Simulation summary

r2SCAN+D4+SOC gives laitakarite (Bi4Se3) (R-3m) a unit cell volume (hexagonal axes, Z = 3) of 648.4 Å³.
PBE+U predicts that perovskite gadolinium scandate has a unit cell volume of 256.8 Å³ and a number of atoms in the cell of 20.
hybrid DFT (HSE06) predicts that ZnGaSnBi3 (C2) has a unit cell volume (12 atoms) of 408.0 Å³.
r2SCAN+D3(BJ) gives BiSbTe5 (Cm) a unit cell volume of 527.6 Å³ and a number of formula units Z of 2.
DFT (PBEsol) predicts that Al2Tl2SSe3 (P3m1) has a unit cell volume of 178.9 Å³ and a number of atoms in the cell of 8.
DFT-LDA predicts that ZrTi2VC4 (C2/m) has a unit cell volume (Z = 2) of 162.7 Å³ and a volume per atom of 10.17 Å³.
rev-vdW-DF2 predicts that CuBr3 (P-1) has a unit cell volume of 209.6 Å³ and a number of formula units Z of 2.
hybrid DFT (HSE06) predicts that HfPdAgAl (F-43m) has a unit cell volume (16 atoms) of 272.3 Å³.
DFT (r2SCAN) predicts that calcium zirconium selenide (C2/m) has a unit cell volume of 563.4 Å³ and a number of formula units Z of 4.
DFT (r2SCAN) predicts that C14 Laves phase KAu2 (P63/mmc) has a unit cell volume (Z = 4) of 273.2 Å³ and a volume per atom of 22.77 Å³.
r2SCAN+U gives CoFeCm2O6 (P21/c) a unit cell volume (20 atoms) of 226.4 Å³.
TM gives Sr2UNiO6 (Fm-3m) a unit cell volume (Z = 4) of 544.2 Å³.
DFT (PBEsol) gives Cs2SrMnI2Br4 (I4/mmm) a unit cell volume of 753.1 Å³, a number of formula units Z of 2 and a volume per atom of 37.65 Å³.
DFT (r2SCAN) predicts that PdB3 (P63/mmc) has a unit cell volume of 67.28 Å³ and a number of formula units Z of 2.
DFT (r2SCAN) predicts that L10 NiFe (P4/mmm) has a unit cell volume of 22.29 Å³ and a number of formula units Z of 1.
DFT (r2SCAN) predicts that MgTa2O6 (C2/m) has a unit cell volume (18 atoms) of 222.5 Å³.